Computed values

perovskite praseodymium scandium oxide by r²SCAN -> unit cell volume 263.0 Å³, number of atoms in the cell 20
AgAuAl₂S₄ (space group No. 82) by PBEsol+D3 -> unit cell volume (16 atoms) 324.3 Å³
CrPd₇C (space group No. 107) by PBE -> conventional cell volume (Z = 2) 259.6 Å³
Pd₈Cd (space group No. 139) by GFN1-xTB (tight binding) -> cell volume V 287.9 Å³, number of atoms in the cell 18, volume per atom 15.99 Å³
Rb2TeI4Cl2 (space group I4/mmm) by r²SCAN -> unit cell volume 729.4 Å³, number of formula units Z 2, volume per atom 40.52 Å³
PdSeI₂ (space group No. 11) by rev-vdW-DF2 -> cell volume (Z = 2) 225.7 Å³, volume per atom 28.22 Å³
LiSbO₂ (space group No. 129) by PBEsol -> volume of the unit cell (Z = 2) 104.1 Å³
orthorhombic URe₂ by r²SCAN -> unit cell volume (24 atoms) 429.1 Å³, volume per atom 17.88 Å³